Formula; Space group; Method; Conventional cell volume [Å³]; Number of formula units Z
tetragonal CuSb4Sn5; I4/mmm, no. 139; PET-OMat-S (machine-learned potential); 555.5; 2